First-principles data

We ran DFT-r2SCAN on monoclinic SrP2N4 (#5) and found that its cell volume V is 345.2 Å³ and its number of formula units Z is 4.

When rhombohedral NbBSi2 (#160) is calculated with PET-OMAD-S (machine-learned potential), the unit cell volume (hexagonal axes, 12 atoms) is 161.8 Å³.

We ran PET-MAD-S 1.6 (machine-learned potential) on YZrCu2Ge2 (P-6m2) and found that its cell volume (6 atoms) is 107.6 Å³.

When LaUSe5 (Pmmn) is calculated with DFT-r2SCAN, the unit-cell volume (14 atoms) is 340.8 Å³.

We ran DFT-PBEsol on tetragonal Zn3Au2Rh (#123) and found that its conventional cell volume is 87.95 Å³ and its number of atoms in the cell is 6.

We ran r2SCAN+rVV10 on tetragonal Sc2GeTe4 (#122) and found that its unit cell volume is 828.0 Å³, its number of formula units Z is 4 and its volume per atom is 29.57 Å³.

When tetragonal Nb4CN2 (#119) is calculated with HSEsol, the volume of the conventional unit cell is 164.2 Å³ and the number of formula units Z is 2.

We ran PET-MAD-S 1.6 (machine-learned potential) on CaInAlCl4F2 (C2) and found that its cell volume V (Z = 2) is 442.2 Å³.